Computed values

TaY3O7 (C2221, orthorhombic), substitutional Ti on the Ta site, in the growth that favours it most
functional: r2SCAN with HSE06 band edges
remark: further charges may be stable
formation energy at the VBM for charge state +1: 0.37 eV
formation energy at the VBM for charge state 0: 1.25 eV
formation energy at the VBM for charge state -1: 2.19 eV
formation energy at the VBM for charge state -2: 6.51 eV

IrRu3Hf4 (I4/mmm, tetragonal)
functional: r²SCAN
resistivity–mean free path product along the worst axis: 21.4 ×10⁻¹⁶ Ω m²
spin polarization of the current: 15 %

Pd6BaO12 (C2/m, monoclinic)
functional: r²SCAN
ΔEf: -0.81 eV/atom

MgSiO3 (Pbcn, orthorhombic), at 300 K
functional: r²SCAN
median vg (heat carriers, lowest-κ direction): 2.5 km s⁻¹
median τph (heat carriers, lowest-κ direction): 3.4 ps

CuTaAl6 (P4/mmm)
functional: r²SCAN
ρ_calc: 5.542 g/cm3
mean nearest-neighbour distance: 2.746 Å
lattice parameter a: 3.883 Å
unit cell dimension c: 8.076 Å
average Cu-site bond length (12 nearest neighbors): 2.752 Å

CrCaF4 (I4/mcm, tetragonal), at 600 K
functional: r2SCAN+U
ω at 50% κph accumulation: 69 cm^-1
ω at 90% κph accumulation: 250 cm^-1

CuLiP2N4 (Pc, monoclinic)
functional: r²SCAN
ΔEf: -0.61 eV/atom

TlAg15Ga16Se24S8 (P1)
functional: r2SCANh
calculated band gap including spin-orbit coupling: 1.57 eV
ρ_calc: 5.48 g/cm3
E_compound − E_competing phases: 18 meV atom⁻¹

La6Ni6P17 (I-43m)
functional: r²SCAN
maximum phonon wavenumber: 434 cm^-1
phonon band center: 239 cm^-1
Debye temperature ΘD based on the mean phonon frequency ⟨ω⟩: 458 K
largest gap in the vibrational density of states (VDOS): 19 cm^-1
vibrational energy at 0 K: 44.4 meV atom⁻¹
isochoric specific heat capacity (298 K): 0.371 J g⁻¹ K⁻¹
experiment: Debye temperature 380 K (polycrystal, calorimetric, adiabatic calorimetry)

RuCrNbTa (F-43m, cubic)
functional: r²SCAN
N(EF) with SOC: 0.30 per eV per atom
cohesive energy with SOC: 6.07 eV/atom

Mo5W4Ta (P4/mmm, tetragonal)
functional: r²SCAN
density of states at the Fermi level: 0.49 per eV per atom

half-Heusler CoTiSb (F-43m, cubic), at 300 K
functional: r²SCAN
ω at 50% κph accumulation: 84 cm^-1
ω at 90% κph accumulation: 161 cm^-1